formula	space group	case	method	result	lab value
dimanganese nitride (Mn<sub>2</sub>N)	P6<sub>3</sub>/mmc, no. 194	+2.4% isotropic strain within the (0001) plane	r²SCAN	wavenumber of the lowest-lying optical phonon at the Brillouin zone centre (negative if imaginary) 166.5 1/cm	-
LaMoO<sub>6</sub>Ra<sub>2</sub>	Fm-3m, no. 225	-	GGA-PBEsol	wavenumber of the lowest-lying optical phonon at the Brillouin zone centre (negative if imaginary) -40.17 1/cm	-
GeO<sub>6</sub>TaY	P312, no. 149	-	SevenNet-l3i5 (machine-learned potential)	wavenumber of the lowest-lying optical phonon at the Brillouin zone centre (negative if imaginary) 84.91 1/cm	-
AsFe<sub>3</sub>Pt<sub>3</sub>Sb<sub>2</sub>	P-6, no. 174	same cell size and shape as Fe<sub>3</sub>Ni<sub>3</sub>Sb<sub>2</sub>As	r²SCAN	wavenumber of the lowest-lying optical phonon at the Brillouin zone centre (negative if imaginary) -65.80 1/cm	-
CdPb<sub>4</sub>S<sub>5</sub>	R-3m, no. 166	-	DFT-LDA	wavenumber of the lowest-lying optical phonon at the Brillouin zone centre (negative if imaginary) 36.91 1/cm	-
LiTaIrAl	F-43m	+4.5% biaxial strain in the (001) plane, other dimensions held	r²SCAN	wavenumber of the lowest-lying optical phonon at the Brillouin zone centre (negative if imaginary) 133.4 1/cm; ε<sub>∞</sub> (isotropic average) 19.26; orientationally averaged refractive index in the long-wavelength limit 4.388	-
Li<sub>3</sub>SbTe<sub>4</sub>	I-42m, no. 121	-	r2SCAN+D3(BJ)-ATM	wavenumber of the lowest-lying optical phonon at the Brillouin zone centre (negative if imaginary) 30.54 1/cm	-
CrPt3	Pm-3m	on the lattice of CrAu3	rVV10	wavenumber of the lowest-lying optical phonon at the Brillouin zone centre (negative if imaginary) 73.07 1/cm	-
CdMg<sub>4</sub>S<sub>4</sub>Se	R3m, no. 160	-	GGA-PBEsol	wavenumber of the lowest-lying optical phonon at the Brillouin zone centre (negative if imaginary) 33.12 1/cm	-
HfSe<sub>4</sub>Ti	P2/m, no. 10	-2% isotropic strain within the (100) plane	r2SCAN+D3(BJ)	wavenumber of the lowest-lying optical phonon at the Brillouin zone centre (negative if imaginary) -54.08 1/cm	-
Ag<sub>2</sub>Ga<sub>2</sub>S<sub>3</sub>Te	C2, no. 5	-1.5% isotropic strain within the (010) plane	PET-OMat-S (machine-learned potential)	wavenumber of the lowest-lying optical phonon at the Brillouin zone centre (negative if imaginary) 28.33 1/cm	-
tetragonal barium dioxide	-	-	GGA-PBEsol	wavenumber of the lowest-lying optical phonon at the Brillouin zone centre (negative if imaginary) 162.8 1/cm; ε<sub>∞</sub> (isotropic average) 3.670; orientationally averaged refractive index in the long-wavelength limit 1.916; refractive index difference n<sub>e</sub> − n<sub>o</sub> 0.078	refractive index 1.85 (at 589 nm, greatest principal value)